Computed values

[r2SCAN+rVV10 with HSE06 band edges] cadmium telluromolybdate (CdMoTeO6) (#113), Mo on the Te site, under the most favorable growth conditions for the defect (remark: further charges may be stable): formation energy with Fermi level at valence band top (charge +2) = -2.67 eV, formation energy with Fermi level at valence band top (charge 0) = 2.65 eV, formation energy with Fermi level at valence band top (charge -1) = 6.02 eV